Computed values

K<sub>3</sub>NbS<sub>4</sub> (Pnma) by HSE -> theoretical band gap 3.31 eV
RuBi<sub>4</sub>Br<sub>2</sub> (I4/m) by HSE06+D3(BJ) (remark: doubtful: the cell's symmetry or starting geometry may have kept it from a lower structure) -> theoretical band gap 1.19 eV
TlBiO3 (R-3) by HSE -> theoretical band gap 2.05 eV
Mo<sub>3</sub>Ru<sub>2</sub>Ni (P-6m2) by PBEsol+SOC -> theoretical band gap 0.00 eV
SrCaPt<sub>2</sub>Ga<sub>4</sub> (Amm2) by r²SCAN -> theoretical band gap 0.00 eV
K6H4S (Cmcm) by HSE -> theoretical band gap 3.46 eV
In<sub>3</sub>GaTeSe<sub>2</sub>S (Pm) by SOGGA11 -> theoretical band gap 1.11 eV
C<sub>3</sub>H<sub>7</sub>MnNO<sub>6</sub> (Pna2<sub>1</sub>) by r2SCAN+U+rVV10 -> theoretical band gap 3.69 eV